Simulation summary

Compound & Space group & Theory & Result \\
\hline
Ca2HgGa & P21/m & r²SCAN & energy of formation -0.5 eV/atom \\
Ce(SH)$_2$Br & P2$_1$/m & r2SCAN shifted to the HSE06 gap & onset of direct absorption at 1 per μm 4.30 eV; calculated onset above band gap 0.73 eV; onset of direct absorption at 10 per μm 5.58 eV; direct absorption at 589 nm 0.00 per μm; efficiency of an ideal solar cell 0.5 μm thick by direct absorption 0.2 % \\